Calculated properties

| Crystal | Symmetry | System | Method | First-shell F bond distance (max.) [angstrom] | Volumetric change [%] |
|---|---|---|---|---|---|
| C28H12F4N4O2S2 | P-1 | at 2 GPa | HSE06+D3 | 1.329 | -11.10 |